Pd-alloyed Cu₅Sn₄ (Pd site fraction 2/15 on the Cu sublattice) was studied in r²SCAN, where its relative formation volume ΔVf/V_elements equals -6.37 %, its formation energy equals -0.1137 eV/atom and its signed distance to the convex hull of competing phases (negative if stable) equals 0.0103 eV/atom.
Zn-alloyed Ni₃Sn₄ (Zn site fraction 6/12 on the Sn sublattice) was studied in r²SCAN (remark: it fails the test of stability), where its relative formation volume ΔVf/V_elements equals -9.31 %, its formation energy equals -0.202 eV/atom and its signed distance to the convex hull of competing phases (negative if stable) equals 0.045 eV/atom.
Ni₅Al₃ with 3 of 15 Ni atoms replaced by Pd and 4 of 9 Al atoms by In was studied in r²SCAN (remark: it fails the test of stability), where its relative formation volume ΔVf/V_elements equals -11.33 %, its formation energy equals -0.3889 eV/atom and its signed distance to the convex hull of competing phases (negative if stable) equals 0.1103 eV/atom.
Cu₄Al with 2 of 16 Cu atoms replaced by Pt and 1 of 4 Al atoms by Pb was studied in r²SCAN (remark: it fails the test of stability), where its relative formation volume ΔVf/V_elements equals -2.32 %, its formation energy equals -0.108 eV/atom and its signed distance to the convex hull of competing phases (negative if stable) equals 0.17 eV/atom.
Zn-alloyed Au₈Al₃ (Zn site fraction 3/32 on the Au sublattice) was studied in r²SCAN (remark: it fails the test of stability), where its relative formation volume ΔVf/V_elements equals -1.29 %, its formation energy equals -0.273 eV/atom and its signed distance to the convex hull of competing phases (negative if stable) equals 0.022 eV/atom.
Ni₅Sb₂ with 6 of 20 Ni atoms replaced by Fe and 3 of 8 Sb atoms by In was studied in r²SCAN (remark: it fails the test of stability), where its relative formation volume ΔVf/V_elements equals -15.3 %, its formation energy equals -0.0204 eV/atom and its signed distance to the convex hull of competing phases (negative if stable) equals 0.17 eV/atom.
Within r²SCAN, PdSn with 2 of 12 Pd atoms replaced by Fe and 6 of 12 Sn atoms by Bi (remark: it fails the test of stability) is found to have a relative formation volume ΔVf/V_elements of -8.77 %, a formation energy of -0.312 eV/atom and a signed distance to the convex hull of competing phases (negative if stable) of 0.078 eV/atom.
Within r²SCAN, bulk Cu₁₀Sn₃ is found to have a relative formation volume ΔVf/V_elements of -8.57 %, a formation energy of 2.46 kJ/mol, a signed distance to the convex hull of competing phases (negative if stable) of 32 kJ/mol, an E-modulus of 135 GPa, a bulk modulus of 128 GPa and a modulus of elasticity in shear of 51 GPa.
Zn-alloyed Cu₉In₄ (Zn site fraction 7/36 on the Cu sublattice) was studied in r²SCAN (remark: it fails the test of stability), where its relative formation volume ΔVf/V_elements equals -9.06 %, its formation energy equals -0.0122 eV/atom and its signed distance to the convex hull of competing phases (negative if stable) equals 0.040 eV/atom.
Within r²SCAN, bulk PtSn is found to have a relative formation volume ΔVf/V_elements of -5.33 %, a formation energy of -129.2 kJ/mol and a signed distance to the convex hull of competing phases (negative if stable) of -24 kJ/mol.
Within r²SCAN, Zn-alloyed AgIn (Zn site fraction 5/10 on the In sublattice) is found to have a relative formation volume ΔVf/V_elements of -5.19 %, a formation energy of -0.00321 eV/atom and a signed distance to the convex hull of competing phases (negative if stable) of 0.042 eV/atom.
Within r²SCAN, Ni₂Ga with 5 of 16 Ni atoms replaced by Pd and 2 of 8 Ga atoms by Al (remark: it fails the test of stability) is found to have a relative formation volume ΔVf/V_elements of -12.02 %, a formation energy of -0.4313 eV/atom and a signed distance to the convex hull of competing phases (negative if stable) of 0.0493 eV/atom.
Within r²SCAN, Ag-alloyed FeAl₆ (Ag site fraction 2/4 on the Fe sublattice) (remark: it fails the test of stability) is found to have a relative formation volume ΔVf/V_elements of 0.24 %, a formation energy of 0.0226 eV/atom and a signed distance to the convex hull of competing phases (negative if stable) of 0.0905 eV/atom.
Cu₂Sb with 8 of 16 Cu atoms replaced by Ag and 3 of 8 Sb atoms by Al was studied in r²SCAN (remark: it fails the test of stability), where its relative formation volume ΔVf/V_elements equals -4.22 %, its formation energy equals 0.0518 eV/atom and its signed distance to the convex hull of competing phases (negative if stable) equals 0.1493 eV/atom.
Within r²SCAN, Bi-alloyed AgIn₂ (Bi site fraction 2/16 on the In sublattice) is found to have a relative formation volume ΔVf/V_elements of -4.65 %, a formation energy of -0.0195 eV/atom and a signed distance to the convex hull of competing phases (negative if stable) of 0.024 eV/atom.
Pt-alloyed Ni₃Sn₂ (Pt site fraction 5/12 on the Ni sublattice) was studied in r²SCAN, where its relative formation volume ΔVf/V_elements equals -11.64 %, its formation energy equals -0.4072 eV/atom and its signed distance to the convex hull of competing phases (negative if stable) equals 0.0272 eV/atom.
Within r²SCAN, Ni-alloyed Cu₃Sn (Ni site fraction 3/30 on the Cu sublattice) is found to have a relative formation volume ΔVf/V_elements of -10.1 %, a formation energy of -0.0192 eV/atom and a signed distance to the convex hull of competing phases (negative if stable) of 0.040 eV/atom.
Cu₉In₄ with 11 of 36 Cu atoms replaced by Ni and 6 of 16 In atoms by Zn was studied in r²SCAN (remark: it fails the test of stability), where its relative formation volume ΔVf/V_elements equals -7.85 %, its formation energy equals -0.0632 eV/atom and its signed distance to the convex hull of competing phases (negative if stable) equals 0.0574 eV/atom.
AuSn₄ with 1 of 4 Au atoms replaced by Pt and 6 of 16 Sn atoms by Bi was studied in r²SCAN (remark: it fails the test of stability), where its relative formation volume ΔVf/V_elements equals -2.78 %, its formation energy equals -0.0806 eV/atom and its signed distance to the convex hull of competing phases (negative if stable) equals 0.0767 eV/atom.
bulk AuSn was studied in r²SCAN, where its relative formation volume ΔVf/V_elements equals 2.07 %, its formation energy equals -37.2 kJ/mol, its signed distance to the convex hull of competing phases (negative if stable) equals -12.4 kJ/mol, its E-modulus equals 65.2 GPa, its bulk modulus equals 85 GPa and its modulus of elasticity in shear equals 24 GPa.
AuSn2 with Fe on 2 of 8 Au sites was studied in r²SCAN (remark: it fails the test of stability), where its relative formation volume ΔVf/V_elements equals 1.04 %, its formation energy equals -0.0692 eV/atom and its signed distance to the convex hull of competing phases (negative if stable) equals 0.0593 eV/atom.
Within r²SCAN, Zn-alloyed Au₃In₂ (Zn site fraction 1/12 on the Au sublattice) is found to have a relative formation volume ΔVf/V_elements of 0.545 %, a formation energy of -0.219 eV/atom and a signed distance to the convex hull of competing phases (negative if stable) of 0.013 eV/atom.
bulk Pd₁₃Ga₅ was studied in r²SCAN, where its relative formation volume ΔVf/V_elements equals -9.01 %, its formation energy equals -985 kJ/mol, its signed distance to the convex hull of competing phases (negative if stable) equals -7.6 kJ/mol, its E-modulus equals 144 GPa, its bulk modulus equals 169 GPa and its modulus of elasticity in shear equals 53 GPa.
Pb-alloyed AgIn (Pb site fraction 4/10 on the In sublattice) was studied in r²SCAN (remark: it fails the test of stability), where its relative formation volume ΔVf/V_elements equals -1.35 %, its formation energy equals 0.0464 eV/atom and its signed distance to the convex hull of competing phases (negative if stable) equals 0.089 eV/atom.
Pd2Sn was studied in r²SCAN, where its relative formation volume ΔVf/V_elements equals -12.2 %, its formation energy equals -167.4 kJ/mol and its signed distance to the convex hull of competing phases (negative if stable) equals -7.5 kJ/mol.
Within r²SCAN, Pd3Bi with Au on 12 of 24 Pd sites and In on 4 of 8 Bi sites is found to have a relative formation volume ΔVf/V_elements of -10.2 %, a formation energy of -0.245 eV/atom and a signed distance to the convex hull of competing phases (negative if stable) of 0.048 eV/atom.
Pd-alloyed Ni₃Sn₂ (Pd site fraction 5/12 on the Ni sublattice) was studied in r²SCAN, where its relative formation volume ΔVf/V_elements equals -11.70 %, its formation energy equals -0.3844 eV/atom and its signed distance to the convex hull of competing phases (negative if stable) equals 0.0110 eV/atom.
Ag-alloyed PdSb (Ag site fraction 2/10 on the Pd sublattice) was studied in r²SCAN, where its relative formation volume ΔVf/V_elements equals -9.33 %, its formation energy equals -0.3306 eV/atom and its signed distance to the convex hull of competing phases (negative if stable) equals 0.0357 eV/atom.
Within r²SCAN, bulk PdSn is found to have a relative formation volume ΔVf/V_elements of -8.48 %, a formation energy of -111.0 kJ/mol, a signed distance to the convex hull of competing phases (negative if stable) of -14.6 kJ/mol, an E-modulus of 109 GPa, a bulk modulus of 110 GPa and a modulus of elasticity in shear of 41 GPa.
Within r²SCAN, Al-alloyed AgIn (Al site fraction 2/10 on the In sublattice) (remark: it fails the test of stability) is found to have a relative formation volume ΔVf/V_elements of -2.59 %, a formation energy of 0.00466 eV/atom and a signed distance to the convex hull of competing phases (negative if stable) of 0.051 eV/atom.
Au₅Sn with 10 of 20 Au atoms replaced by Pd and 2 of 4 Sn atoms by In was studied in r²SCAN, where its relative formation volume ΔVf/V_elements equals -6.55 %, its formation energy equals -0.288 eV/atom and its signed distance to the convex hull of competing phases (negative if stable) equals 0.036 eV/atom.
Within r²SCAN, bulk PtBi is found to have a relative formation volume ΔVf/V_elements of -11.7 %, a formation energy of -53.6 kJ/mol, a signed distance to the convex hull of competing phases (negative if stable) of -13.6 kJ/mol, an E-modulus of 88.8 GPa, a bulk modulus of 119 GPa and a modulus of elasticity in shear of 32 GPa.